Simulation summary

La6Sb3P2Te (space group C2/m) by r²SCAN+rVV10 -> wavelength (dip in reflectance) 580 nm, reflectance (dip in reflectance) 32 %